DFT results

cryolite-type K$_{3}$YF$_{6}$ in No. 14 | r2SCAN+rVV10 | cell volume: 361.8 Å³ | number of atoms in the cell: 20
orthorhombic Al1 Ga1 Ni1 in No. 38 | r2SCAN+rVV10 | cell volume (Z = 4): 177.3 Å³
tetragonal O5 Pr2 S2 Sn2 in No. 139 | MACE-MPA-0 (machine-learned potential) | cell volume: 390.6 Å³ | number of formula units Z: 2
orthorhombic Al1 Ga2 P3 in No. 44 | GFN1-xTB (tight binding) | cell volume: 265.1 Å³ | number of formula units Z: 2 | volume per atom: 22.10 Å³
RhCo2Ni2Al5 in P4/mmm | DFT (PBEsol) | cell volume (Z = 1): 118.4 Å³ | volume per atom: 11.84 Å³
cubic Bi1 K1 Na2 in No. 225 | HSEsol | cell volume (16 atoms): 475.2 Å³
tetragonal Al4 Ga4 Os1 Ru3 in No. 99 | DFT (r2SCAN) | cell volume: 166.3 Å³ | number of atoms in the cell: 12
monoclinic Ag1 Bi1 O8 W2 in No. 12 | r2SCANh | cell volume: 640.3 Å³ | number of formula units Z: 4
monoclinic Ag2 Ge1 Hg1 S1 Te3 in No. 8 | hybrid DFT (HSE06) | cell volume (16 atoms): 483.7 Å³
MgV2Cl6 in C2/m | rVV10 (remark: not the ground state) | cell volume (18 atoms): 393.4 Å³
cubic Ca1 Ga4 La1 in No. 216 | HSE12 | cell volume (Z = 4): 512.2 Å³
cubic Ir1 Sn2 in No. 225 | DFT (PBE) | cell volume (Z = 4): 266.4 Å³
zinc-blende CdTe | DFT (PBEsol) | cell volume (Z = 4): 273.1 Å³
orthorhombic Ca1 La1 Sn2 in No. 59 | DFT (r2SCAN) | cell volume (8 atoms): 250.9 Å³
loellingite FeAs$_{2}$ | rSCAN | cell volume: 89.71 Å³ | number of atoms in the cell: 6
Cu2CdSnTe4 in I-42m | r2SCAN+D3(BJ) | cell volume: 474.8 Å³ | number of formula units Z: 2